r²SCAN and r²SCAN+rVV10 run on Ge4S6Si in #9 (remark: signs depend on the cell's orientation) finished: linear electrooptic coefficient r33 (ionic term) = 0.75 pm/V, linear electrooptic coefficient r42 (ionic term) = -1.22 pm/V, linear electrooptic coefficient r21 (ionic term) = 1.68 pm/V, linear electrooptic coefficient r51 (ionic term) = -0.86 pm/V, linear electrooptic coefficient r53 (ionic term) = -1.06 pm/V, linear electrooptic coefficient r31 (ionic term) = -0.82 pm/V
r2SCAN meta-GGA run on SrCaGa4O8 in Imm2 (remark: signs depend on the cell's orientation) finished: linear electrooptic coefficient r51 (ionic term) = -1.21 pm/V, linear electrooptic coefficient r13 (ionic term) = -1.04 pm/V, linear electrooptic coefficient r42 (ionic term) = -0.88 pm/V, linear electrooptic coefficient r23 (ionic term) = -0.54 pm/V, linear electrooptic coefficient r33 (ionic term) = 0.22 pm/V
r²SCAN and r²SCAN+rVV10 run on Sn2SeS in Pmc21 (remark: signs depend on the cell's orientation) finished: linear electrooptic coefficient r33 (ionic term) = -7.03 pm/V, linear electrooptic coefficient r23 (ionic term) = -2.38 pm/V, linear electrooptic coefficient r13 (ionic term) = -1.30 pm/V, linear electrooptic coefficient r51 (ionic term) = -1.14 pm/V, linear electrooptic coefficient r42 (ionic term) = -0.99 pm/V
r2SCAN meta-GGA run on Li2CdSiO4 in Pmn21 (remark: signs depend on the cell's orientation) finished: linear electrooptic coefficient r33 (ionic term) = 1.12 pm/V, linear electrooptic coefficient r23 (ionic term) = -0.66 pm/V, linear electrooptic coefficient r13 (ionic term) = -0.76 pm/V, linear electrooptic coefficient r42 (ionic term) = -0.39 pm/V, linear electrooptic coefficient r51 (ionic term) = -0.26 pm/V